Simulation summary

[r2SCAN+rVV10] Cs2UNp2Te6 (space group C2/m): uranium site moment = 2.30 Bohr magnetons, neptunium site moment = 3.78 Bohr magnetons
[r2SCAN] Co3WN5 (space group Cm): mass density = 7.68 g/cm3, E_hull (compound itself excluded from the hull) = 97 meV/atom, E_coh per atom = 5.19 eV atom⁻¹, D(EF) = 0.25 per eV per atom